- NbVGa [Imma]: r2SCAN with spin–orbit coupling MAE density 0.026 MJ/m³, E<sub>MCA</sub> 0.0073 meV per magnetic atom
- CrNiIr6 [P4/mmm]: r2SCAN with spin–orbit coupling MAE density -2.08 MJ/m³, E<sub>MCA</sub> -0.71 meV per magnetic atom, spin magnetization 0.09 T
- Fe<sub>3</sub>PdAs<sub>8</sub> [P2/m]: r2SCAN with spin–orbit coupling MAE density 0.088 MJ/m³, E<sub>MCA</sub> 0.035 meV per magnetic atom
- MnFePd6 [P4/mmm]: r2SCAN with spin–orbit coupling MAE density -0.047 MJ/m³, E<sub>MCA</sub> -0.017 meV per magnetic atom, spin magnetization 0.93 T
- ScCrAsO6 [P42nm]: r2SCAN with spin–orbit coupling MAE density 0.061 MJ/m³, E<sub>MCA</sub> 0.035 meV per magnetic atom, spin magnetization 0.26 T
- Ni<sub>3</sub>FeTe<sub>4</sub> [P-43m]: r2SCAN with spin–orbit coupling MAE density 0.11 MJ/m³, E<sub>MCA</sub> 0.13 meV per magnetic atom
- VTe<sub>2</sub> [R3m]: r2SCAN with spin–orbit coupling MAE density -2.49 MJ/m³, E<sub>MCA</sub> -1.2 meV per magnetic atom
- RuRh<sub>2</sub>Pt<sub>9</sub> [P4/mmm]: r2SCAN with spin–orbit coupling MAE density 0.56 MJ/m³, E<sub>MCA</sub> 0.63 meV per magnetic atom